DFT results

## NiAu3 intermetallic [P6_3/mmc, No. 194]
PET-OMat-S (machine-learned potential) results
energy relative to the P4/mmm structure: 41.84 meV/atom